PET-OMAD-S (machine-learned potential) gives cubic Laves phase Pt2La a lowest optical phonon at the zone centre (negative if imaginary) of 48.00 cm⁻¹, a mean linear thermal expansion coefficient at 300 K of 11.59 10⁻⁶/K, a mean Grüneisen parameter at 300 K of 2.432, a heat capacity at constant pressure at 300 K of 75.12 J/(mol K) and an entropy at 298.15 K of 137.64 J/(mol K).

self-consistent phonons (a learned potential corrected by r²SCAN, on DFT's structure as the potential relaxed it when warm) predicts that trigonal Ba2OF2 (P-3m1, trigonal) (temperature: 300) has a vibrational entropy at 300 K by SCPH in a potential corrected to r2SCAN of 167.0 J/(mol K) and a temperature from which it is stable by SCPH in a potential corrected to r2SCAN of 0.0 K.